With GGA-PBEsol, we obtain for LaIrGa$_{2}$ in Cmcm a unit cell volume of 326.1 Å³, a number of formula units Z of 4 and a volume per atom of 20.38 Å³.
Calculations on 4H-SnS2 in P63mc with rev-vdW-DF2 yield a unit cell volume (6 atoms) of 138.3 Å³.
Calculations on K2YO6I in Fm-3m with GGA-PBEsol yield a unit cell volume of 553.8 Å³ and a number of formula units Z of 4.
Calculations on Na3Ba3P2Sb in P-62m with r²SCAN yield a unit cell volume (Z = 1) of 274.3 Å³ and a volume per atom of 30.48 Å³.